DFT results

Fe3Pd3Mn2 (Pmmm, no. 47), -0.8% biaxial strain parallel to (001); r²SCAN (remark: not the ground state); calculated bandgap 0.00 eV
Ba4Cu (Cmce, no. 64); r2SCAN+rVV10; incompressibility 11 GPa